Computed values

Compound & Space group & Theory & Remark & Result \\
\hline
HfSiS & P4/nmm & LDA & - & conventional cell volume 94.76 Å³; number of formula units Z 2 \\
niobium arsenide Nb3As & Pm-3n & PET-OMAD-S (machine-learned potential) & - & volume of the conventional unit cell (8 atoms) 132.1 Å³ \\
hafnium zirconium tungsten oxide Hf2ZrWO8 & P-4m2 & GGA-PBE & - & unit cell volume (12 atoms) 131.2 Å³ \\
NiAs-type MnSe & P63/mmc & r²SCAN & - & unit-cell volume 78.86 Å³; number of atoms in the cell 4; volume per atom 19.72 Å³ \\
intermetallic Nb2MoCo & P4/mmm & GGA-PBEsol & - & unit cell volume 60.52 Å³; number of atoms in the cell 4 \\
strontium tungsten oxide Sr2WO5 & Pnma & HSE06 & - & unit cell volume 524.2 Å³; number of atoms in the cell 32 \\
GaAlS2Se & Cm & LDA & - & unit-cell volume 216.3 Å³; number of atoms in the cell 10; volume per atom 21.63 Å³ \\
V3Zn & Cmmm & r²SCAN & - & conventional cell volume 106.6 Å³; number of formula units Z 2 \\
wurtzite zinc telluride & P6_3mc & GGA-PBE & - & unit cell volume 118.1 Å³; number of formula units Z 2 \\
V2Si2O7 & Fd-3m & r²SCAN & - & cell volume V 757.7 Å³; number of atoms in the cell 88; volume per atom 8.610 Å³ \\
titanium vanadium nitride TiVN2 & P2/c & r²SCAN & - & unit cell volume (16 atoms) 147.8 Å³ \\
calcium arsenide CaAs2 & P2_1/m & GGA-PBEsol & - & unit cell volume (Z = 2) 132.4 Å³ \\
uranium rhodium germanide URh2Ge2 & P4/nmm & PET-OMat-S (machine-learned potential) & not the ground state & cell volume V 178.0 Å³; number of atoms in the cell 10 \\
Ta2Ti3Ir & R-3m & r²SCAN & - & unit cell volume (hexagonal axes) 299.5 Å³; number of atoms in the cell 18 \\
strontium platinum silver nitride Sr2PtAgN & P4/mmm & r2SCAN+SOC & - & unit cell volume (5 atoms) 112.8 Å³; volume per atom 22.55 Å³ \\
cesium cadmium fluoride Cs2CdF4 & I4/mmm & GGA-PBEsol & - & volume of the unit cell (14 atoms) 291.3 Å³; volume per atom 20.80 Å³ \\
intermetallic VFeRu2 & P4/mmm & r²SCAN & - & unit cell volume (Z = 1) 53.08 Å³ \\
Y6AsSb5 & C2/m & MACE-MPA-0 (machine-learned potential) & - & unit-cell volume 700.0 Å³; number of atoms in the cell 24 \\
europium(II) tetraborate & C2 & r²SCAN & - & volume of the unit cell (24 atoms) 203.0 Å³; volume per atom 8.460 Å³ \\
hafnium titanium oxide Hf3TiO8 & Fmm2 & r2SCANh & - & cell volume 519.4 Å³; number of atoms in the cell 48; volume per atom 10.82 Å³ \\
TlCu5V3O13 & P-1 & r²SCAN & - & unit-cell volume 532.4 Å³; number of atoms in the cell 44 \\
InAl2NP2 & P3m1 & r²SCAN & - & unit cell volume 111.7 Å³; number of formula units Z 1; volume per atom 18.62 Å³ \\
Hg4SSeTe2 & P3m1 & LDA & - & cell volume 237.5 Å³; number of formula units Z 1; volume per atom 29.68 Å³ \\
MnHg3S2Te2 & R-3m & GGA-PBEsol & - & cell volume V (hexagonal axes, 24 atoms) 544.5 Å³ \\